Calculated properties

| Compound | Symmetry | System | Functional | Enthalpy of mixing [meV atom⁻¹] | Solid-solution interaction parameter W [eV per shared site] | net spin moment m_s [μB per atom] | Density [g cm⁻³] | Volume in excess of the Vegard's law prediction [%] |
|---|---|---|---|---|---|---|---|---|
| LaxMg1−xCoGe (x = 0.5) | P4/nmm | disordered solid solution | r²SCAN | 38.9 | 0.467 | 0.00 | 6.41 | 2.3 |